Calculated properties

We ran PBEsol on InB4N5 [Imm2] and found that its orientationally averaged refractive index in the long-wavelength limit is 2.382.